Simulation summary

Crystal  Space group  System  Theory  Remark  Result  observed
Ag6TiF12  R-3  -  DFT-r2SCAN  -  average on-site harmonic force constant for silver 96 N/m; average on-site harmonic force constant for titanium 418 N/m; average on-site harmonic force constant for fluorine 78 N/m  -
TiNi5Ga2  I4/mmm  -  DFT-r2SCAN  -  bulk modulus B 194 GPa  -
CdHgRu4P2  C2/m  periodic 2/2 multilayer  BEEF-vdW  doubtful: it includes the strain energy of another functional's geometry  ΔE_f -0.18 eV atom⁻¹  -
Cu5S4  I-42m  -  DFT-r2SCAN  -  elastic constant C11 118 GPa; elastic constant C12 73.5 GPa; elastic constant C13 76.1 GPa; elastic constant C33 123 GPa; elastic constant C44 35.1 GPa; elastic constant C66 35.8 GPa  -
ZrIr6Al  P4/mmm  +1% strain applied along the [001] axis  DFT-HSE06  -  volume 14.6 Å3/atom  -
La2Zn2SbAsO2  P4mm  T = 300 K  DFT-r2SCAN  -  phononic part of the thermal conductivity 4.4 W m⁻¹ K⁻¹; lattice thermal conductivity without isotope scattering 4.4 W m⁻¹ K⁻¹; lattice contribution to the thermal conductivity with 100 nm grains 3.0 W m⁻¹ K⁻¹; lattice thermal diffusivity α_L 2.3 mm²/s; volumetric specific heat at constant volume 1.88 MJ/(m³ K); heat-capacity-weighted anharmonic phonon linewidth as a percentage of frequency 2.4  -
AgCu2Zn3  P4/mmm  -  N12  doubtful: it includes the strain energy of another functional's geometry  ΔE_f -0.08 eV atom⁻¹  -
NbS2  -  P_S in a sheet, substitution level 1/24  DFT (LDA)  -  average DOS within approximately ±0.4 eV of the Fermi level 0.402 states/eV per atom  -
tetragonal Fe2B  -  (211) face  DFT-r2SCAN  -  work function 4.71 eV  Fe2B (I4/mcm): work function = 3.3 eV
LiNbO3  Pnma  -  DFT-r2SCAN  -  electron effective mass m* 0.67 m₀  -
Ba3Sb2P  P-62m  -  HSE06 + SOC  -  a-axis Seebeck coefficient α_a (undoped, T = 300 K) 466 μV/K; a-axis Seebeck coefficient α_a (undoped, T = 600 K) 353 μV/K; a-axis Seebeck coefficient α_a (undoped, T = 900 K) 277 μV/K; undoped thermopower at room temperature with ∇T along c -845 μV/K; undoped thermopower at 600 K with ∇T along c -535 μV/K; undoped thermopower at 900 K with ∇T along c -424 μV/K  -
ScIrZn4  F-43m  -  DFT-r2SCAN  -  E_above_hull 0.0 meV per atom; cohesive energy 3.36 eV atom⁻¹; crystallographic density D_x 9.72 g cm⁻³; heat of formation with spin-orbit effects included -0.511 eV atom⁻¹  -
GeTe  P3m1  sheet, 3 layers  r²SCAN+rVV10  -  cleavage energy E_cl 0.34 J/m2  -
ScPSe3S  P-1  Cr_Sc  DFT-HSE06  -  (+/0) charge transition level above the VBM 0.09 eV; (+/0) charge transition level below the CBM 1.91 eV  -
C14H14ClNO4  Cc  -  r²SCAN+rVV10  -  average QTAIM charge of C 0.35 e; average QTAIM charge of H 0.11 e; average QTAIM charge of O -1.20 e; average QTAIM charge of N -1.34 e; average QTAIM charge of Cl -0.26 e  -
ZrMo2O8  C2/c  T = 600 K  DFT-r2SCAN  -  lattice thermal conductivity κ_L in the a direction 1.6 W m⁻¹ K⁻¹; lattice thermal conductivity κ_l in the b direction 1.3 W m⁻¹ K⁻¹; lattice part of the thermal conductivity along c 1.6 W m⁻¹ K⁻¹  -
BiCo2GaO5  P21/c  -  HSE06+D3  -  calculated min. direct gap 3.07 eV; crystallographic density D_x 6.80 g cm⁻³  -
Ag2PdCl5  Cmcm  -  r²SCAN+rVV10  -  Im ε_inter at ħω = 0.5 eV 0.73; Im ε_inter at ħω = 0.75 eV 2.9; Im ε_inter at ħω = 1 eV 3.6; Im ε_inter at ħω = 1.25 eV 3.3; Im ε_inter at ħω = 1.5 eV 3.0; Im ε_inter at ħω = 2 eV 4.5  -
Ta2P3  P-6m2  -  DFT-HSE06  -  average DOS within approximately ±0.2 eV of the Fermi level 0.419 states/eV per atom; G_Hill 89.63 GPa; Young's modulus (Voigt–Reuss–Hill average) 226.6 GPa; elastic stiffness c11 217.2 GPa; elastic stiffness c12 66.07 GPa; elastic stiffness c13 148.4 GPa  -
La3Y2Se6  R-3m  -  r²SCAN+rVV10  -  colour parameter L* 49; a* coordinate in CIELAB color space -5; CIELAB b* -3; colour coordinate C* (CIELAB) 6  -
ordered Ru2Si0.5Ge0.5  Pmc21  -  PBEsol+DMFT  -  highest long-lived on-site d-electron moment in the paramagnetic (PM) phase 0.119 Bohr magnetons; maximum instantaneous local moment of a d shell 1.515 Bohr magnetons; effective mass enhancement 1.191  -
Y2Pt  Pnma  -  DFT-r2SCAN  -  Y 4d orbital occupancy per atom 2.0; band center ε_4d − E_F of occupied Y states -1.94 eV; Pt 5d orbital occupancy per atom 8.9; band center ε_5d − E_F of occupied Pt states -3.56 eV  -
CuScSe2  C2/m  -  DFT-r2SCAN  -  electron effective mass along a direction 2° from [001] 0.58 m₀; electron effective mass m_e* along the b direction 1.1 m₀; conduction-band effective mass 2° off the bc-plane normal 3.8 m₀  -
Na2Ti3O7-type Li2Ti3O7  -  (001) face  DFT-r2SCAN  -  surface ionization energy 7.31 eV  -
Ba2ZnSn3  Fmmm  -  DFT-r2SCAN  -  real part of the relative permittivity at 633 nm 5.3; imaginary part of the relative permittivity at 633 nm 19  -
Ti3ZnO  Cmcm  (131) face  DFT-r2SCAN  -  surface energy γ 2.04 J/m2  -
α-NaFeO2-type SrHfN2  -  S_N  DFT-HSE06  -  (+/0) charge transition level above the VBM 1.19 eV; (+/0) charge transition level below the CBM 0.00 eV  -
MgNi2Ga2  P4/mbm  -  DFT-r2SCAN  -  spectral width of the indefinite-permittivity range 0.00 eV; interband ε_2 averaged over 800–2500 nm 26  -
Mn2Zr3S8  C2/m  -  DFT-r2SCAN  -  volume 21.7 Å3/atom  -
CrTa4Te4  Pbam  -  r²SCAN+rVV10  -  electric field gradient (EFG) V_zz at chromium nuclei 3.41 ×10²¹ V/m²; asymmetry parameter of the electric field gradient at Cr 0.13; Cr quadrupolar coupling constant C_Q (absolute value) 12.4 MHz; frequency of the uppermost Cr NQR line 6.20 MHz  -
Ge3Si  R3m  +2% biaxial strain in the (0001) plane  HSE12  -  calculated smallest valence-to-conduction band gap at the same k-point 0.867 eV; strain energy per atom 10.87 meV per atom; average of the two in-plane principal stresses (tension taken as positive) 3.992 GPa  -
C14H32B2CoO18  P-1  -  r²SCAN+rVV10 shifted to the HSE06 gap  -  E_onset (direct absorption, α = 1/μm) 5.29 eV; calculated absorption edge offset above E_g 1.36 eV; E_onset (direct absorption, α = 10/μm) 5.68 eV; α at 589 nm (direct transitions only) 0.00 per μm; theoretical maximum power conversion efficiency of a 0.5 μm thick solar cell from direct absorption 0.0 %  -